First-principles data

| Formula | Space group | Theory | Result |
|---|---|---|---|
| Ti-W-Ni compound TiWNi<sub>14</sub> | P4/mmm, No. 123 | DFT (r2SCAN) | shortest Ni–Ni distance 2.47 angstrom; distance between the nearest titanium and nickel atoms 2.50 angstrom; distance between the nearest tungsten and nickel atoms 2.50 angstrom |
| Sc-Co-Ni compound Sc<sub>2</sub>Co<sub>3</sub>Ni | R-3m, No. 166 | DFT (r2SCAN) | shortest Co–Co distance 2.39 angstrom; distance between the nearest cobalt and nickel atoms 2.49 angstrom; distance between the nearest scandium and nickel atoms 2.82 angstrom |
| lanthanum copper silver silicide LaCuAgSi<sub>2</sub> | I-4m2, No. 119 | DFT (r2SCAN) | shortest Si–Si distance 2.38 angstrom; distance between the nearest silver and silicon atoms 2.53 angstrom; distance between the nearest copper and silicon atoms 2.53 angstrom; distance between the nearest lanthanum and silicon atoms 3.22 angstrom |
| Li3HF2 | P3m1 | DFT (r2SCAN) | distance between the nearest lithium and fluorine atoms 1.85 angstrom; distance between the nearest lithium and hydrogen atoms 1.86 angstrom |
| sodium ruthenium chloride NaRuCl<sub>6</sub> | R-3m, No. 166 | r²SCAN+rVV10 | distance between the nearest ruthenium and chlorine atoms 2.30 angstrom; distance between the nearest sodium and chlorine atoms 2.92 angstrom |
| Pd-Tl compound PdTl<sub>2</sub> | I4/mcm, No. 140 | DFT (r2SCAN) | distance between the nearest palladium and thallium atoms 2.92 angstrom |
| Ba2Ni5Ga4 | Fmmm | DFT (r2SCAN) | distance between the nearest nickel and gallium atoms 2.40 angstrom; distance between the nearest barium and gallium atoms 3.27 angstrom |
| NbZr<sub>3</sub>C<sub>2</sub>N<sub>2</sub> | R-3m, No. 166 | DFT (r2SCAN) | distance between the nearest niobium and carbon atoms 2.27 angstrom; distance between the nearest zirconium and carbon atoms 2.29 angstrom; distance between the nearest zirconium and nitrogen atoms 2.29 angstrom |
| barium gallium aluminum silicide Ba<sub>2</sub>Ga<sub>3</sub>Al<sub>4</sub>Si | P-4m2, No. 115 | DFT (r2SCAN) | distance between the nearest aluminum and silicon atoms 2.63 angstrom; distance between the nearest gallium and aluminum atoms 2.63 angstrom; distance between the nearest barium and gallium atoms 3.49 angstrom |
| La3Rh2Ag2Si4 | Immm | DFT (r2SCAN) | shortest Si–Si distance 2.39 angstrom; distance between the nearest rhodium and silicon atoms 2.42 angstrom; distance between the nearest silver and silicon atoms 2.51 angstrom; distance between the nearest lanthanum and silicon atoms 3.22 angstrom |
| Mg-Zr-Pt compound MgZr<sub>2</sub>Pt | P4mm, No. 99 | DFT (r2SCAN) | distance between the nearest magnesium and platinum atoms 2.81 angstrom; distance between the nearest zirconium and platinum atoms 2.81 angstrom; shortest Zr–Zr distance 3.13 angstrom |
| Nb-W-Zn compound Nb<sub>2</sub>WZn | P4/mmm, No. 123 | DFT (r2SCAN) | distance between the nearest niobium and tungsten atoms 2.78 angstrom; distance between the nearest niobium and zinc atoms 2.78 angstrom |
| palladium aluminum boride Pd<sub>8</sub>Al<sub>2</sub>B | C2/m, No. 12 | DFT (r2SCAN) | distance between the nearest palladium and boron atoms 2.10 angstrom; distance between the nearest palladium and aluminum atoms 2.46 angstrom |
| Zr<sub>10</sub>BSb<sub>6</sub> | P-31m, No. 162 | DFT (r2SCAN) | distance between the nearest zirconium and boron atoms 2.45 angstrom; shortest Zr–Zr distance 2.90 angstrom; distance between the nearest zirconium and antimony atoms 2.91 angstrom |
| C<sub>12</sub>H<sub>15</sub>Cl<sub>3</sub> | P-1, No. 2 | r²SCAN+rVV10 | distance between the nearest carbon and hydrogen atoms 1.09 angstrom; shortest C–C distance 1.40 angstrom; distance between the nearest carbon and chlorine atoms 1.83 angstrom |
| C<sub>4</sub>H<sub>18</sub>Cl<sub>6</sub>Hg<sub>3</sub>N<sub>2</sub>O<sub>2</sub>S<sub>2</sub> | P-1, No. 2 | r²SCAN+rVV10 | distance between the nearest mercury and sulfur atoms 2.43 angstrom |
| TiP<sub>2</sub>Se<sub>6</sub> | R3, No. 146 | r²SCAN+rVV10 | shortest P–P distance 2.19 angstrom; distance between the nearest phosphorus and selenium atoms 2.20 angstrom; distance between the nearest titanium and selenium atoms 2.56 angstrom |
| AsClF2 | Ama2 | r²SCAN+rVV10 | distance between the nearest arsenic and fluorine atoms 1.75 angstrom; distance between the nearest arsenic and chlorine atoms 2.18 angstrom |
| Ca5Zn2Bi5 | C2/m | r²SCAN+rVV10 | distance between the nearest zinc and bismuth atoms 2.79 angstrom; distance between the nearest calcium and zinc atoms 2.98 angstrom; distance between the nearest calcium and bismuth atoms 3.20 angstrom; shortest Bi–Bi distance 3.26 angstrom |
| strontium lanthanum indium antimonide Sr<sub>2</sub>LaIn<sub>2</sub>Sb<sub>4</sub> | C2/m, No. 12 | r²SCAN+rVV10 | distance between the nearest indium and antimony atoms 2.87 angstrom; distance between the nearest lanthanum and antimony atoms 3.29 angstrom; distance between the nearest strontium and antimony atoms 3.42 angstrom |
| yttrium platinum germanide YPt<sub>7</sub>Ge<sub>2</sub> | I4/mmm, No. 139 | DFT (r2SCAN) | distance between the nearest platinum and germanium atoms 2.50 angstrom; distance between the nearest yttrium and platinum atoms 2.87 angstrom |
| Ba3SrZn4 | P4/mmm | DFT (r2SCAN) | distance between the nearest strontium and zinc atoms 3.38 angstrom; distance between the nearest barium and zinc atoms 3.50 angstrom |
| copper molybdenum oxide CuMo<sub>2</sub>O<sub>7</sub> | P2/c, No. 13 | r²SCAN+U | distance between the nearest molybdenum and oxygen atoms 1.72 angstrom; distance between the nearest copper and oxygen atoms 1.91 angstrom |
| zirconium vanadium boride ZrVB<sub>3</sub> | Cmcm, No. 63 | DFT (r2SCAN) | shortest B–B distance 1.80 angstrom; distance between the nearest vanadium and boron atoms 2.28 angstrom; distance between the nearest zirconium and boron atoms 2.47 angstrom |